First-principles data

With HSE12s, we obtain for the (110) surface of Fe5Pt2PdNi2 in Pmmm (8.5 Å film) a theoretical band gap of 0.00 eV.

Calculations on monoclinic Sr$_6$PtAu$_2$ in #14 with r2SCAN yield a states at the Fermi level per eV per atom of its element (Sr 4d) of 0.56, a states at the Fermi level per eV per atom of its element (Pt 5d) of 0.058 and a states at the Fermi level per eV per atom of its element (Au 5d) of 0.027.

Calculations on monoclinic In$_2$AgZn in #6 with r2SCAN yield a lowest optical phonon at the zone centre (negative if imaginary) of 57.41 cm⁻¹.

With r2SCAN, we obtain for Zn5TeSe4 in R3m a strongest Raman line of 239 cm-1, a strongest Raman line percent of area of 36, a strongest Raman line efficiency of 75 ×10⁻⁹ per cm per sr, a total Raman efficiency of 210 ×10⁻⁹ per cm per sr and a mean electronic permittivity of 6.77.